First-principles data

## CoBe3 (I4/mmm)
r2SCAN results
formation energy: -0.22 eV per atom

## VAgAu (#8), (1,1) superlattice
PET-OMAD-S (machine-learned potential) results
formation energy: 0.14 eV per atom

## MgNi2O3(O2) (Cmcm)
r2SCAN results
formation energy: -1.21 eV per atom

## K₂BiIO₆ (#225)
r2SCAN results
formation energy: -1.17 eV per atom

## PbGeTe₂ (#160)
r2SCAN results
formation energy: -0.23 eV per atom

## BaCaBi (#139)
r2SCAN+rVV10 results
formation energy: -0.86 eV per atom

## TiCoGe (#189)
LDA results
formation energy: -0.70 eV per atom

## PtCu (#129)
PBEsol results
formation energy: -0.08 eV per atom

## C₁₇H₁₉NO₃ (#4)
r2SCAN+rVV10 results
formation energy: -0.18 eV per atom

## C₉H₆O₄Zn (#14)
r2SCAN+rVV10 results
formation energy: -0.49 eV per atom

## BaPtAlSn₂ (#44)
LDA results
remark: doubtful: it includes the strain energy of another functional's geometry
formation energy: -0.74 eV per atom

## ordered Ba₀.₅Sr₁.₅LaO₃ (#5)
TM results
remark: doubtful: it includes the strain energy of another functional's geometry
formation energy: -2.82 eV per atom

## HgCu₂SbS₄ (#121)
PET-MAD-S 1.6 (machine-learned potential) results
formation energy: -0.24 eV per atom

## ordered Na₀.₅Li₀.₅BeBi (#164)
r2SCAN+rVV10 results
remark: doubtful: it includes the strain energy of another functional's geometry
formation energy: -0.10 eV per atom

## Sr3CaCu2 (P4/mmm)
WC results
formation energy: 0.05 eV per atom

## Nb₃WTi₂C₆ (#164)
PBEsol results
formation energy: -0.63 eV per atom

## InSiTe₃ (#162)
rev-vdW-DF2 results
formation energy: -0.19 eV per atom

## SrMgAgGe₂ (#119)
r2SCAN results
formation energy: -0.48 eV per atom

## Li₂MnBr₂Cl₂ (#65), (1,1) superlattice
r2SCAN results
formation energy: -1.75 eV per atom

## Ti3Ni3Ge2Si (P-62m)
r2SCAN results
formation energy: -0.73 eV per atom

## GeWTe₃ (#129)
r2SCAN+rVV10 results
formation energy: 0.25 eV per atom

## FeZnSn₂O₆ (#146)
PBEsol results
formation energy: -1.46 eV per atom

## Rb2ZnMnF6 (Fm-3m)
r2SCAN+U results
formation energy: -2.94 eV per atom

## Zr₂TiNb (#225)
r2SCAN results
formation energy: 0.08 eV per atom

## DyRu₃B₂ (#191)
r2SCAN results
formation energy: -0.52 eV per atom

## ScInSb2 (Pm), no spin
r2SCAN+rVV10 results
formation energy: -0.59 eV per atom

## Bi₅Ga₃Cl₁₂ (#167)
r2SCAN+rVV10 results
formation energy: -1.08 eV per atom

## NaCoMnCl₆ (#15)
r2SCAN+U results
formation energy: -1.36 eV per atom

## ordered Mn₂CoSn₀.₅Si₀.₅ (#115), (2,2) superlattice
r2SCAN results
remark: doubtful: it includes the strain energy of another functional's geometry
formation energy: -0.11 eV per atom

## CsCuHfTeSe2 (P21/m)
r2SCAN+rVV10 results
formation energy: -1.18 eV per atom

## InAlNbSe5 (C2)
r2SCAN+rVV10 results
formation energy: -0.87 eV per atom

## CrIr₃ (#10)
SevenNet-l3i5 (machine-learned potential) results
remark: not the ground state
formation energy: -0.21 eV per atom